DFT (r2SCAN) predicts that Ba3Lu4O9 (#146) (remark: signs depend on the cell's orientation) has a lattice contribution to the linear electro-optic coefficient r11 of 2.18 pm/V, a lattice contribution to the linear electro-optic coefficient r33 of 2.44 pm/V, a lattice contribution to the linear electro-optic coefficient r13 of 0.72 pm/V, a lattice contribution to the linear electro-optic coefficient r51 of 0.12 pm/V, a lattice contribution to the linear electro-optic coefficient r41 of 0.06 pm/V and a lattice contribution to the linear electro-optic coefficient r22 of 0.02 pm/V.
DFT (r2SCAN) predicts that Nb2RhGa3 (#194) has a B0 of 184 GPa.